monoclinic K<sub>5</sub>H<sub>3</sub>S<sub>5</sub>O<sub>14</sub> [C2/m] by r2SCAN shifted to the HSE06 gap => photon energy hν at the 1 per micron onset of direct absorption 5.24 eV, computed absorption onset relative to the band gap 0.03 eV, photon energy hν at the 10 per micron onset of direct absorption 5.24 eV, absorption coefficient at 589 nm from direct transitions 0.00 per μm, limiting efficiency of a 0.5-micrometre-thick solar cell based on the direct absorption spectrum 0.0 %